DFT results

r²SCAN predicts that Mg$_{4}$N$_{4}$OSr$_{3}$ (space group C2/m, monoclinic) has a r2SCAN electronic dielectric constant of 5.01.
r²SCAN gives GeSSe (space group P2$_{1}$/c, monoclinic) a r2SCAN electronic dielectric constant of 5.59.
r²SCAN predicts that RbPbAt3 (space group R3c) has a r2SCAN electronic dielectric constant of 5.89.
r²SCAN gives Ga$_{2}$HgSe$_{2}$ (space group R$\bar{3}$m, rhombohedral) a r2SCAN electronic dielectric constant of 7.45.